DFT results

Within HSE, the (10-11) facet of Föppl-structure Li2O2 (a half layer of Li termination above Li and O, from the bulk band edges) is found to have a surface electron affinity (EA) of 0.01 eV.
Within r²SCAN, the (031) facet of ScO [No. 59] is found to have a γ_surf of 0.98 J/m2.
Rh2FeCr [No. 47] was studied in r2SCAN with spin–orbit coupling, where its MAE density equals 0.61 MJ/m³ and its MCA energy equals 0.10 meV per magnetic atom.
V_Cd in Cd4TeSeS2 [No. 121] was studied in DD-RSH-CAM, where its (+2/0) charge transition level above the VBM equals 0.78 eV, its (+2/0) charge transition level below the CBM equals 1.25 eV, its (0/-1) charge transition level above the VBM equals 1.16 eV, its (0/-1) charge transition level below the CBM equals 0.87 eV, its (-1/-2) charge transition level above the VBM equals 1.20 eV and its (-1/-2) charge transition level below the CBM equals 0.83 eV.
Within GGA-PBEsol, Al2BaO4 [No. 182] (+3% uniaxial strain along [0001]) is found to have a lowest ω_opt(Γ) (< 0 if imaginary) of 58.70 cm⁻¹.
Within r2SCAN with HSE06 band edges, As on Si's site in Cd2SnSiP4 [I-4] (in the growth that favours it most) is found to have a defect formation enthalpy with the Fermi energy at midgap of 1.23 eV.
Within r2SCAN+rVV10, C4H10Cl2N2NiO2 [No. 14] is found to have an electron effective mass m* of 48.00 m0.
Within GGA-PBEsol, Co2W2NbTa3 [No. 25] is found to have an atomic volume of 15.3 Å³ per atom.
Within r²SCAN, CdCeNa2O4 [No. 10] (at 300 K) is found to have a force from third-order IFCs as % of that from second-order IFCs at classical thermal displacements of 18, a percentage of the inverse lifetime of heat-carrying phonons due to four-phonon collisions of 12 and a percentage of lattice thermal conductivity from wave-like tunnelling of 10.
FeOCl [No. 59] was studied in r2SCAN+U+rVV10, where its electric field gradient V_zz at Cl equals -8.50 ×10²¹ V/m², its quadrupole asymmetry parameter for chlorine equals 0.24, its magnitude of e²qQ/h at the Cl site equals 16.8 MHz and its maximum chlorine nuclear quadrupole resonance (NQR) frequency equals 8.48 MHz.
SnS2 [No. 166] (+4.5% uniaxial strain along [1-100]) was studied in r2SCAN+D3(BJ), where its lowest ω_opt(Γ) (< 0 if imaginary) equals 22.89 cm⁻¹.
The (H_i + Cu_Ga) complex in cubic GaAs was studied in HSE, where its binding energy E_b (> 0 is attractive) for Fermi energy at the valence band edge equals 0.86 eV, its binding energy E_b (> 0 is attractive) for Fermi energy at mid-gap equals 1.38 eV, its binding energy E_b (> 0 is attractive) for Fermi energy at the conduction band edge equals 0.50 eV and its binding energy E_b (> 0 is attractive) for neutral pair from neutral constituents equals 2.21 eV.
InTl2Cs3O6 [No. 12] was studied in LDA (remark: doubtful: it includes the strain energy of another functional's geometry), where its ΔE_f equals -1.45 eV/atom.
The (V_Zn + V_Zn) complex in cubic ZnSe was studied in HSE (remark: v_Zn–v_Zn can rearrange into a lower defect), where its metastable (-1/-2) charge transition level above the VBM equals 0.69 eV and its metastable (-1/-2) charge transition level below the CBM equals 1.73 eV.
Within r²SCAN, Ni9CaSi2 [No. 141] is found to have a calcium 3d density of states at the Fermi energy per eV per calcium atom of 0.17, a nickel 3d density of states at the Fermi energy per eV per nickel atom of 0.95 and a silicon 3p density of states at the Fermi energy per eV per silicon atom of 0.17.
Within r²SCAN, Mo5B2P [No. 140] is found to have a per-atom electron population of the occupied Mo(4d) states of 5.2, an occupied Mo 4d band center relative to the Fermi level of -3.51 eV, a per-atom electron population of the occupied B(2p) states of 2.5, an occupied B 2p band center relative to the Fermi level of -4.65 eV, a per-atom electron population of the occupied P(3p) states of 3.4 and an occupied P 3p band center relative to the Fermi level of -5.86 eV.
CsCl-type RuYb was studied in r²SCAN, where its elastic constant C11 equals 200 GPa, its elastic constant C12 equals 76.8 GPa and its elastic constant C44 equals 40.9 GPa.
HfZnO3 [No. 167] was studied in PBE0, where its calculated minimum direct band gap equals 5.97 eV, its calculated band gap with SOC equals 5.93 eV, its theoretical density equals 8.18 g/cm3 and its formation energy ΔE_cp relative to the most competing phases equals 80 meV per atom.
Mn2GaCr3Se8 [R-3m] was studied in r²SCAN, where its VBM-referenced center of mass of the occupied Cr 3d partial DOS equals -2.30 eV, its per-atom electron population of the occupied Se(4p) states equals 4.7 and its VBM-referenced center of mass of the occupied Se 4p partial DOS equals -2.96 eV.
Within r²SCAN, CuAg2F4 [No. 65] is found to have a m*_h,∥c of 2.6 m0.
Within r2SCAN+U+rVV10, C8H16CoO12 [No. 2] is found to have an electron effective mass m* of 3.90 m0.
A (0001) thin film of Sn3Ni2 (about 12 Å thick) was studied in GGA-PBEsol, where its a-axis lattice constant equals 4.148 Å, its mean nearest-neighbour distance equals 2.554 Å and its out-of-plane distance between the outermost atoms equals 10.40 Å.
W2CaSi2C [No. 123] was studied in r²SCAN, where its calcium 3d density of states at the Fermi energy per eV per calcium atom equals 0.17, its tungsten 5d density of states at the Fermi energy per eV per tungsten atom equals 0.72, its silicon 3p density of states at the Fermi energy per eV per silicon atom equals 0.26 and its carbon 2p density of states at the Fermi energy per eV per carbon atom equals 0.20.
Within r²SCAN, ScLaO2Te [No. 63] (remark: elastically unstable) is found to have a theoretical density of 5.78 g/cm3.